Calculated properties

1. Ti4NbB6 (Cmmm): r2SCAN shear modulus 215 GPa, Young's modulus 494 GPa, Poisson ratio 0.15, density 5.18 g/cm³, hydrostatic bulk modulus 235 GPa, universal anisotropy index 0.13
2. CaCl2·2H2O (Pbcn): r2SCAN+rVV10 shear modulus 8.4 GPa, Young's modulus 21.7 GPa, Poisson ratio 0.30, density 1.93 g/cm³, hydrostatic bulk modulus 17.4 GPa, universal anisotropy index 1.7; vs measured: density = 1.85 g/cm³ (298 K)
3. LiFeH2P2O6 (I-42d, No. 122): r2SCAN+U shear modulus 28.0 GPa, Young's modulus 71.1 GPa, Poisson ratio 0.27, density 2.64 g/cm³, hydrostatic bulk modulus 49.7 GPa, universal anisotropy index 1.7
4. InPd2Er2 (P4/mbm, No. 127): r2SCAN shear modulus 38.7 GPa, Young's modulus 103 GPa, Poisson ratio 0.32, density 10.4 g/cm³, hydrostatic bulk modulus 97.4 GPa, universal anisotropy index 0.18
5. Zn3Pd5Sr4 (P-6m2, No. 187): r2SCAN shear modulus 22 GPa, Young's modulus 59 GPa
6. Y6P2Te3Se (C2/m, No. 12): r2SCAN+rVV10 shear modulus 48.1 GPa, Young's modulus 119 GPa, Poisson ratio 0.24, density 5.65 g/cm³, hydrostatic bulk modulus 76.5 GPa, universal anisotropy index 0.95
7. C26H10F2N4S2 (P-1, No. 2): r2SCAN+rVV10 shear modulus 8.1 GPa, Young's modulus 20.5 GPa, Poisson ratio 0.26, density 1.67 g/cm³, hydrostatic bulk modulus 13.7 GPa, universal anisotropy index 1.6
8. AuPtAsS2 (Cmc21, No. 36): r2SCAN shear modulus 35 GPa, Young's modulus 92 GPa
9. K3SnTe3 (C2/m): r2SCAN shear modulus 8 GPa, Young's modulus 20 GPa
10. MgSr3Ge2O8 (P-3m1, No. 164): r2SCAN shear modulus 59.8 GPa, Young's modulus 150 GPa, Poisson ratio 0.25, density 4.91 g/cm³, hydrostatic bulk modulus 100 GPa, universal anisotropy index 0.45
11. Fe3VNb2 (P63/mmc, No. 194): r2SCAN shear modulus 92.2 GPa, Young's modulus 238 GPa, Poisson ratio 0.29, density 8.04 g/cm³, hydrostatic bulk modulus 188 GPa, universal anisotropy index 0.15
12. GaIr4Mn2Ge (R-3m, No. 166): r2SCAN shear modulus 95 GPa, Young's modulus 252 GPa